Calculated properties

compound  space group  theory  result
RuOI2  Immm  r2SCAN+rVV10  absolute value of the nuclear quadrupole coupling constant of oxygen 2.19 MHz; highest pure quadrupole resonance frequency of oxygen 0.658 MHz; principal EFG component Vzz at the I site -66.9 ×10²¹ V/m²; (Vxx − Vyy)/Vzz at the I site 0.17; absolute value of the nuclear quadrupole coupling constant of iodine 1113 MHz; highest pure quadrupole resonance frequency of iodine 332 MHz
MgZnS2  P-4m2  r2SCAN  absolute value of the nuclear quadrupole coupling constant of zinc 2.42 MHz; highest pure quadrupole resonance frequency of zinc 0.727 MHz; principal EFG component Vzz at the S site -4.41 ×10²¹ V/m²; (Vxx − Vyy)/Vzz at the S site 0.97; absolute value of the nuclear quadrupole coupling constant of sulfur 7.40 MHz; highest pure quadrupole resonance frequency of sulfur 4.24 MHz
C12H16Cl2N4Ni  P21/c  r2SCAN+rVV10  absolute value of the nuclear quadrupole coupling constant of chlorine 12.7 MHz; highest pure quadrupole resonance frequency of chlorine 6.34 MHz
C13H13NO  P-1  r2SCAN+rVV10  absolute value of the nuclear quadrupole coupling constant of nitrogen 4.19 MHz; highest pure quadrupole resonance frequency of nitrogen 3.43 MHz
ZnAl2S4  I-42m  r2SCAN  absolute value of the nuclear quadrupole coupling constant of aluminum 1.24 MHz; highest pure quadrupole resonance frequency of aluminum 0.371 MHz; principal EFG component Vzz at the S site -8.08 ×10²¹ V/m²; (Vxx − Vyy)/Vzz at the S site 0.23; absolute value of the nuclear quadrupole coupling constant of sulfur 13.6 MHz; highest pure quadrupole resonance frequency of sulfur 6.84 MHz
C3H4N2OS  P21/c  r2SCAN+rVV10  absolute value of the nuclear quadrupole coupling constant of sulfur 36.6 MHz; highest pure quadrupole resonance frequency of sulfur 20.2 MHz
Ti5TaIn2  I4/mmm  r2SCAN  absolute value of the nuclear quadrupole coupling constant of indium 153 MHz; highest pure quadrupole resonance frequency of indium 25.5 MHz
RbCu2SbBr6  R-3  r2SCAN+rVV10  absolute value of the nuclear quadrupole coupling constant of copper 47.3 MHz; highest pure quadrupole resonance frequency of copper 23.6 MHz; principal EFG component Vzz at the Sb site -1.35 ×10²¹ V/m²; (Vxx − Vyy)/Vzz at the Sb site 0.00; absolute value of the nuclear quadrupole coupling constant of antimony 17.7 MHz; highest pure quadrupole resonance frequency of antimony 5.30 MHz